Calculations on rhombohedral Na2Hg(CO3)2 (R-3) with r2SCAN meta-GGA yield a mean Na Bader volume of 8.2 Å3, a mean Hg Bader volume of 18.5 Å3, a mean C Bader volume of 3.2 Å3 and a mean O Bader volume of 14.8 Å3.
Calculations on monoclinic Hf2Pd3Cu2 (C2/m) with r2SCAN meta-GGA yield a mean Hf Bader volume of 13.2 Å3, a mean Pd Bader volume of 17.6 Å3 and a mean Cu Bader volume of 14.7 Å3.
Calculations on monoclinic CaMg4V3O12 (Cc) with r2SCAN+U yield a mean Ca Bader volume of 11.1 Å3, a mean Mg Bader volume of 4.7 Å3, a mean V Bader volume of 7.6 Å3 and a mean O Bader volume of 14.6 Å3.
Calculations on orthorhombic LaAgIn2 (Cmcm) with r2SCAN meta-GGA yield a mean La Bader volume of 25.4 Å3, a mean Ag Bader volume of 24.5 Å3 and a mean In Bader volume of 27.5 Å3.
Calculations on triclinic C19H12BrN3O2 (P-1) with r2SCAN+rVV10 yield a mean C Bader volume of 10.2 Å3, a mean H Bader volume of 6.3 Å3, a mean O Bader volume of 16.4 Å3, a mean N Bader volume of 11.6 Å3 and a mean Br Bader volume of 38.9 Å3.
Calculations on orthorhombic YNiIn2 (Cmcm) with r2SCAN meta-GGA yield a mean Y Bader volume of 16.7 Å3, a mean Ni Bader volume of 18.0 Å3 and a mean In Bader volume of 23.8 Å3.
Calculations on monoclinic Pd3Cu2Au8 (P2/m) with r2SCAN meta-GGA yield a mean Pd Bader volume of 15.3 Å3, a mean Cu Bader volume of 10.8 Å3 and a mean Au Bader volume of 18.2 Å3.
With r2SCAN+U, we obtain for cubic Cs2CaMnF6 (Fm-3m) a mean Cs Bader volume of 30.8 Å3, a mean Ca Bader volume of 11.6 Å3, a mean Mn Bader volume of 10.0 Å3 and a mean F Bader volume of 14.9 Å3.